Computed values

NH$_{4}$InBr$_{4}$ (space group I4$_{1}$/a); r²SCAN+rVV10; energy above hull: 8 meV/atom; cohesive energy: 3.03 eV/atom; density: 3.54 g/cm³
RbZnSbCl$_{6}$ (space group P312); r²SCAN+rVV10; energy above hull: 58 meV/atom; cohesive energy: 2.91 eV/atom; density: 2.96 g/cm³; formation energy with spin-orbit coupling: -1.440 eV/atom
SrNiN$_{3}$ (space group C2/m); DFT-r2SCAN; energy above hull: 58 meV/atom; cohesive energy: 4.50 eV/atom; density: 3.69 g/cm³
La$_{6}$CoBr$_{10}$ (space group P$\bar{1}$); r²SCAN+rVV10; energy above hull: 12 meV/atom; cohesive energy: 4.51 eV/atom; density: 5.11 g/cm³
C16H10AuN6NaS6 (space group P21/c); r²SCAN+rVV10; energy above hull: 224 meV/atom; cohesive energy: 4.95 eV/atom; density: 2.20 g/cm³; formation energy with spin-orbit coupling: 0.019 eV/atom
PbMo$_{3}$(BO$_{3}$)$_{4}$ (space group C2); r²SCAN+U; energy above hull: 53 meV/atom; density: 5.40 g/cm³; formation energy with spin-orbit coupling: -2.254 eV/atom
BiVO$_{3}$F (space group P2$_{1}$/c); r²SCAN+U; energy above hull: 3 meV/atom; density: 6.56 g/cm³; formation energy with spin-orbit coupling: -2.166 eV/atom
Rb$_{4}$Dy$_{3}$ScSe$_{8}$ (space group R$\bar{3}$m); r²SCAN+rVV10; energy above hull: 7 meV/atom; density: 5.34 g/cm³
Ac$_{3}$AgCo$_{2}$O$_{9}$ (space group Cc); r²SCAN+U; energy above hull: 54 meV/atom; density: 9.11 g/cm³; formation energy with spin-orbit coupling: -2.333 eV/atom
USr2Na3Te6 (space group C2/m, monoclinic); r²SCAN+rVV10; energy above hull: 16 meV/atom; cohesive energy: 3.73 eV/atom; density: 5.15 g/cm³; formation energy with spin-orbit coupling: -1.376 eV/atom
Zn$_{2}$OSe (space group I$\bar{4}$2d); DFT-r2SCAN; energy above hull: 102 meV/atom; cohesive energy: 3.22 eV/atom; density: 5.71 g/cm³
SiS$_{2}$ (space group Pna2$_{1}$); DFT-r2SCAN; energy above hull: 49 meV/atom; cohesive energy: 4.24 eV/atom; density: 2.30 g/cm³ [lab value: SiS2 (Ibam): cohesive energy = 4.21 eV per atom (heats of formation), density = 2.02 g/cm³ (298 K)]
SrCa$_{2}$AsN (space group P4/mmm); DFT-r2SCAN; energy above hull: 32 meV/atom; cohesive energy: 3.92 eV/atom; density: 3.71 g/cm³
Na$_{4}$BaP$_{2}$ (space group R$\bar{3}$m); r²SCAN+rVV10; energy above hull: 19 meV/atom; cohesive energy: 2.65 eV/atom; density: 2.77 g/cm³
Ca$_{4}$Y$_{2}$Al$_{7}$Cr$_{2}$SiO$_{24}$ (space group P1); r²SCAN+U; energy above hull: 49 meV/atom; density: 3.98 g/cm³
AgCsTeF6 (space group P1, triclinic); DFT-r2SCAN; energy above hull: 82 meV/atom; cohesive energy: 3.42 eV/atom; density: 4.55 g/cm³; formation energy with spin-orbit coupling: -2.179 eV/atom